First-principles data

orthorhombic ReCrB2 (space group No. 38) by AM05 (remark: doubtful: it includes the strain energy of another functional's geometry) → heat of formation -0.42 eV/atom
orthorhombic Cr3Co3B4 (space group No. 38) by r2SCAN → heat of formation -0.25 eV/atom
orthorhombic NiScF7 (space group No. 74) by r2SCAN → heat of formation -2.75 eV/atom
cubic VIrCoSn (space group No. 216) by SOGGA → heat of formation -0.16 eV/atom
Rb3LuV2O8 (space group P-3m1) by r2SCAN → heat of formation -2.79 eV/atom
triclinic Bi2AuNpO8 (space group No. 2) by r2SCAN → heat of formation -1.57 eV/atom
trigonal Mo2Ru3Ni (space group No. 156) by PBEsol → heat of formation 0.10 eV/atom
monoclinic Na2SiSe3 (space group No. 14) by r2SCAN → heat of formation -1.01 eV/atom
orthorhombic Mn2FeB2 (space group No. 65) by optB88-vdW (remark: doubtful: it includes the strain energy of another functional's geometry) → heat of formation -0.31 eV/atom
monoclinic CsCaTiCl6 (space group No. 5) by r²SCAN+U+rVV10 → heat of formation -2.27 eV/atom
Ce3CmV4O16 (space group C222) by r²SCAN+U → heat of formation -3.18 eV/atom
monoclinic Ti6BN3 (space group No. 11) by r2SCAN → heat of formation -1.36 eV/atom
tetragonal Ni5RhPt4 (space group No. 123) by r2SCAN → heat of formation -0.10 eV/atom
Ti2RuNi2Al5 (space group P4/mmm) by N12 (remark: doubtful: it includes the strain energy of another functional's geometry) → heat of formation -0.58 eV/atom
ZrCoBi (space group F-43m) by r2SCAN → heat of formation -0.42 eV/atom
rhombohedral C9H18AgClN6S3 (space group No. 161) by r²SCAN+rVV10 → heat of formation -0.18 eV/atom